Simulation summary

When monoclinic BaSr$_{3}$Ag$_{4}$As$_{2}$Sb$_{2}$ (space group Cm, #8) is calculated with PBEsol, the density of states N(E) averaged over approximately E$_{F}$ ± 0.4 eV is 0.139 states/eV per atom and the ΔH$_{mix}$ relative to Ba$_{2}$Ag$_{2}$AsSb (P$\bar{6}$m2) and Sr$_{2}$Ag$_{2}$AsSb (P$\bar{6}$m2) is 2.645 meV per atom.
We ran HSE06 on Ca2ScAg4Ge3 (space group P-4m2) and found that its density of states N(E) averaged over approximately E$_{F}$ ± 0.4 eV is 0.344 states/eV per atom.
We ran HSEsol on Ga$_\text{Si}$ (4-fold site) in orthorhombic Ce$_{2}$Si$_{7}$ (space group Cmmm, #65) (1 in every 28 substituted) and found that its density of states N(E) averaged over approximately E$_{F}$ ± 0.4 eV is 0.555 states/eV per atom.
When PdTe2Se3 (space group Pm) is calculated with r²SCAN, the density of states N(E) averaged over approximately E$_{F}$ ± 0.4 eV is 0.349 states/eV per atom and the highest zone-center phonon frequency of the computed cell is 206.7 cm-1.
When Zn6Te5Se (space group C2/m) is calculated with BLYP, the density of states N(E) averaged over approximately E$_{F}$ ± 0.4 eV is 0.445 states/eV per atom.
We ran PBEsol on Ag$_\text{i}^{0}$ in tetragonal Sr$_{2}$AgCu$_{3}$P$_{4}$ (space group P$\bar{4}$m2, #115) (supercell size: 30 atoms) (remark: doubtful: it relaxed to a cell whose proportions differ from the given one's by over 8%) and found that its density of states N(E) averaged over approximately E$_{F}$ ± 0.4 eV is 0.308 states/eV per atom.
When hexagonal Mn$_{2}$Ge (space group P6$_{3}$/mmc, #194) (opposite spins on successive (11$\bar{2}$0) layers) is calculated with BEEF-vdW, the density of states N(E) averaged over approximately E$_{F}$ ± 0.4 eV is 0.905 states/eV per atom, the largest local magnetic moment (spin contribution) is 2.734 μB and the E − E$_{FM}$ (FM-initialized reference) is -0.66 meV per Mn atom.
We ran r2SCAN+D3(BJ) on La4Te2SeS (space group P2/m) (remark: doubtful: the average over energy may be far from the value at the Fermi level itself, and can even change the other way) and found that its density of states N(E) averaged over approximately E$_{F}$ ± 0.4 eV is 0.498 states/eV per atom.